We ran r2SCAN meta-GGA on the Ca-Ni-Ga compound CaNiGa2 in No. 63 and found that its total magnetic moment is 0.00 μB/formula unit.
We ran r2SCAN meta-GGA on yttrium scandium sulfide (Y3ScS2) in No. 99 and found that its total magnetic moment is 0.00 μB/formula unit.
We ran r2SCAN+rVV10 on alpha-BaAl2Ge2 and found that its total magnetic moment is 0.00 μB/formula unit.
We ran DFT (PBEsol) on the Mn-Pt compound Mn3Pt in No. 221 (remark: not the ground state) and found that its total magnetic moment is 1.58 μB/formula unit.
When magnesium hafnium ruthenium nitride (Mg15Hf16RuN32) in No. 115 is calculated with r2SCANh, the total magnetic moment is 0.00 μB/formula unit.
We ran PBEsol+SOC on lanthanum scandium iron oxide (La2ScFeO6) in No. 187 (remark: another spin order may be lower) and found that its total magnetic moment is 4.99 μB/formula unit.
When the Nb-Ag-Bi compound Nb6AgBi in No. 129 is calculated with r2SCAN meta-GGA, the total magnetic moment is 0.00 μB/formula unit.
We ran r2SCAN meta-GGA on tungsten iron silicide (W2Fe3Si) in No. 194 and found that its total magnetic moment is 7.35 μB/formula unit.
When Sr2(CN2)F2 in No. 194 is calculated with r2SCAN+rVV10, the total magnetic moment is 0.00 μB/formula unit.
When strontium oxide (SrO) in No. 8 is calculated with r2SCAN meta-GGA, the total magnetic moment is 0.00 μB/formula unit.
We ran SCAN on lanthanum yttrium oxide (La3YO6) in No. 148 and found that its total magnetic moment is 0.00 μB/formula unit.
When cesium scandium oxide (CsSc3O5) in No. 62 is calculated with r2SCAN meta-GGA, the total magnetic moment is 0.00 μB/formula unit.
We ran revPBE on Mn2AsBr in No. 156 and found that its total magnetic moment is 0.00 μB/formula unit.
We ran r2SCAN meta-GGA on the Ca-Ni-In compound Ca2Ni2In in No. 65 and found that its total magnetic moment is 0.18 μB/formula unit.
When Sb2RuCoO6 in No. 99 is calculated with DFT-LDA, the total magnetic moment is 0.00 μB/formula unit.
We ran rev-vdW-DF2 on Hf2VS2Se4 in No. 8 (remark: another spin order may be lower) and found that its total magnetic moment is 1.13 μB/formula unit.
When silver magnesium fluoride (Ag7MgF12) in No. 148 is calculated with r2SCAN meta-GGA, the total magnetic moment is 3.0 μB/formula unit.
We ran DFT (PBEsol) on LiMgIn in P63/mmc and found that its total magnetic moment is 0.00 μB/formula unit.
We ran r2SCAN+rVV10 on Na2U3Po6 in No. 12 and found that its total magnetic moment is 8.00 μB/formula unit.
When V8Ga in I4/mmm is calculated with r2SCAN meta-GGA, the total magnetic moment is 0.00 μB/formula unit.
We ran BEEF-vdW on the Sc-Hf-Co-Cu compound ScHfCoCu in No. 216 and found that its total magnetic moment is 0.15 μB/formula unit.
We ran r2SCAN+rVV10 on AgTeO3 in No. 11 and found that its total magnetic moment is 0.00 μB/formula unit.
We ran r2SCAN meta-GGA on silicon ditelluride (SiTe2) in No. 217 and found that its total magnetic moment is 0.00 μB/formula unit.
When chalcopyrite copper aluminum diselenide is calculated with r2SCAN+rVV10, the total magnetic moment is 0.00 μB/formula unit.